DFT results

B-Nb2O5 (C2/c) / MACE-MPA-0+D3(BJ) (machine-learned potential) / cell volume V (28 atoms) 348.8 Å³
Al2CS (P-3m1) / HSE06+D3 / cell volume V (8 atoms) 118.6 Å³
ZrPt5Ga intermetallic (P4/mmm) / DFT (r2SCAN) / cell volume V 114.5 Å³ / number of atoms in the cell 7
lanthanum silicide La5Si4 (C2/m) / DFT (r2SCAN) / cell volume V (Z = 2) 487.4 Å³
barium magnesium silver silicide BaMg2AgSi (I4mm) / DFT (r2SCAN) / cell volume V (Z = 2) 252.3 Å³ / volume per atom 25.23 Å³
mercury beryllium telluride Hg3BeTe4 (R3m) / DFT-PBEsol / cell volume V (hexagonal axes) 753.9 Å³ / number of atoms in the cell 24
Ca3Al3N5 (P-1) / DFT (r2SCAN) / cell volume V (22 atoms) 290.4 Å³
lithium tungsten phosphide Li6WP4 (P63mc) / DFT (r2SCAN) / cell volume V 387.9 Å³ / number of atoms in the cell 22
In3AlN3P (P3m1) / DFT-PBEsol / cell volume V (8 atoms) 129.9 Å³
ZnSO4 (Pnma) / DFT (r2SCAN) / cell volume V 274.1 Å³ / number of atoms in the cell 24
zinc zirconium oxide Zn2ZrO4 (Imma) / BLYP / cell volume V 356.9 Å³ / number of formula units Z 4 / volume per atom 12.75 Å³
Tl2ZrCl4IBr (Cm) / DFT-PBEsol / cell volume V (18 atoms) 550.4 Å³
Ga2PSb (P3m1) / PET-OMat-S (machine-learned potential) / cell volume V 101.5 Å³ / number of formula units Z 1 / volume per atom 25.37 Å³
cadmium magnesium chloride CdMgCl4 (I-4) / DFT-PBEsol / cell volume V 349.9 Å³ / number of formula units Z 2 / volume per atom 29.16 Å³
hafnium zirconium phosphide HfZr3P4 (P-3m1) / DFT (r2SCAN) / cell volume V 295.9 Å³ / number of formula units Z 2
SnS (Amm2) / rev-vdW-DF2 / cell volume V 309.2 Å³ / number of atoms in the cell 12
Zr2V3Ru intermetallic (P63/mmc) / DFT-PBE / cell volume V 199.6 Å³ / number of atoms in the cell 12
MnGa4 (Im-3m) / DFT (r2SCAN) / cell volume V 173.4 Å³ / number of atoms in the cell 10
Mg2Ga intermetallic (Pnma) / DFT (r2SCAN) / cell volume V (Z = 4) 237.5 Å³
titanium tantalum molybdenum germanide TiTaMo2Ge2 (P4mm) / DFT (r2SCAN) / cell volume V 96.48 Å³ / number of atoms in the cell 6
VRuCoNi intermetallic (Pmmm) / DFT (r2SCAN) (remark: doubtful) / cell volume V (Z = 1) 47.70 Å³
hafnium zirconium antimonide HfZr3Sb2 (P-4m2) / DFT (r2SCAN) / cell volume V 134.9 Å³ / number of formula units Z 1
InGaNSb (R3m) / DFT-PBEsol / cell volume V (hexagonal axes, Z = 3) 256.7 Å³
VHfNbC3 (P3m1) / MACE-MPA-0 (machine-learned potential) / cell volume V (6 atoms) 65.83 Å³
yttrium aluminum carbide YAlC (P4/nmm) / DFT (r2SCAN) / cell volume V (Z = 2) 100.9 Å³ / volume per atom 16.82 Å³
B1 InN / DFT (LDA) / cell volume V 97.19 Å³ / number of atoms in the cell 8
MgZn3S2Se2 (Pm) / DFT (r2SCAN) / cell volume V 175.4 Å³ / number of formula units Z 1
half-Heusler TiPtGe (F-43m) / DFT (LDA) / cell volume V (12 atoms) 202.6 Å³
Ta2Ti2WRu3 intermetallic (P4mm) / SevenNet-0 (machine-learned potential) / cell volume V 126.5 Å³ / number of atoms in the cell 8 / volume per atom 15.82 Å³
GeSiO4 (P21) / DFT (r2SCAN) / cell volume V 184.7 Å³ / number of formula units Z 2
Ca2ZnSn intermetallic (Fm-3m) / PET-MAD-S 1.6 (machine-learned potential) / cell volume V 423.4 Å³ / number of atoms in the cell 16 / volume per atom 26.46 Å³
Na2Ba2UO2S4 (P-1) / DFT (r2SCAN) / cell volume V 257.6 Å³ / number of formula units Z 1